First-principles data

At the PBEsol level, Y3Ru (Pnma) shows a conventional cell volume of 410.3 Å³, a number of formula units Z of 4 and a volume per atom of 25.64 Å³.
At the PET-OMat-S (machine-learned potential) level, NbV₄Co (F-43m) shows a unit cell volume of 340.0 Å³ and a number of formula units Z of 4.
According to SevenNet-0 (machine-learned potential), marcasite-type CrSb₂ (remark: not the ground state) has a unit cell volume of 137.0 Å³ and a number of atoms in the cell of 6.
At the MACE-MPA-0 (machine-learned potential) level, TiBiSc₂O₆ (R32) shows a unit-cell volume (hexagonal axes, 30 atoms) of 383.2 Å³ and a volume per atom of 12.77 Å³.